[r²SCAN+rVV10 with HSE06 band edges] cubic CdSe (F-43m), selenium on the cadmium site (SeCd): ε(2+/+) − Ev = 0.12 eV, Ec − ε(2+/+) = 1.40 eV, ε(+/0) − Ev = 0.53 eV, Ec − ε(+/0) = 1.00 eV, ε(0/−) − Ev = 1.41 eV, Ec − ε(0/−) = 0.12 eV
[HSE06] 21R-SiC, arsenic atom occupying a silicon lattice site (AsSi), crystallographic site 3a located at 0, 0, 0.62: ε(+/0) − Ev = 2.67 eV, Ec − ε(+/0) = 0.07 eV [experiment: SiC (4H, P63mc): defect level below the conduction band 67 meV (for As, donor, hexagonal site, Hall effect), defect level below the conduction band 127 meV (for As, donor, cubic site)]
[HSE06] orthorhombic As1 Sb1 Se3 (Pnma), tin atom occupying an antimony lattice site (SnSb): ε(+/−) − Ev = 0.28 eV, Ec − ε(+/−) = 0.65 eV
[r²SCAN with HSE06 band edges] orthorhombic Cu3 Nb1 S2 Se2 (Cmm2), vacancy on the copper sublattice (VCu), crystallographic site 2a located at 0, 0, 0: ε(0/−) − Ev = 0.21 eV, Ec − ε(0/−) = 2.11 eV
[DD-RSH-CAM] monoclinic Ga1 Nb1 O4 (C2/m), interstitial hydrogen atom (H_i): ε(+/0) − Ev = 4.83 eV, Ec − ε(+/0) = 1.67 eV, ε(0/−) − Ev = 5.83 eV, Ec − ε(0/−) = 0.67 eV
[r²SCAN+rVV10 with HSE06 band edges] tetragonal Cd1 K1 Sb1 (P4/nmm), cadmium on the potassium site (CdK): ε(+/0) − Ev = 0.27 eV, Ec − ε(+/0) = 0.10 eV, ε(0/−) − Ev = 0.36 eV, Ec − ε(0/−) = 0.02 eV
[r²SCAN with HSE06 band edges] K2LiAlP2 (Ibam), Li vacancy (remark: further charges may be stable): ε(0/−) − Ev = 0.32 eV, Ec − ε(0/−) = 2.32 eV
[r²SCAN with HSE06 band edges] rhombohedral Ba2 O6 Sr1 Te1 (R-3), nitrogen atom occupying an oxygen lattice site (NO) (remark: further charges may be stable): ε(0/−) − Ev = 2.45 eV, Ec − ε(0/−) = 2.83 eV
[r²SCAN with HSE06 band edges] m-HfO2, sodium atom occupying a hafnium lattice site (NaHf): ε(2−/3−) − Ev = 1.64 eV, Ec − ε(2−/3−) = 4.05 eV
[DD-RSH-CAM] palmierite-type Sr3(PO4)2, sulfur atom occupying an oxygen lattice site (SO), Wyck. 6c, x/a = 0, y/b = 0, z/c = 0.33: ε(2+/0) − Ev = 3.08 eV, Ec − ε(2+/0) = 6.50 eV, ε(0/2−) − Ev = 7.93 eV, Ec − ε(0/2−) = 1.65 eV
[DD-RSH-CAM] perovskite KMgF3 (Pm-3m), lithium atom occupying a magnesium lattice site (LiMg) (remark: further charges may be stable): ε(0/−) − Ev = 4.01 eV, Ec − ε(0/−) = 10.02 eV
[HSE06] chalcopyrite AgAlTe2, aluminum on the tellurium site (AlTe): ε(+/0) − Ev = 0.60 eV, Ec − ε(+/0) = 1.52 eV, ε(0/−) − Ev = 0.94 eV, Ec − ε(0/−) = 1.17 eV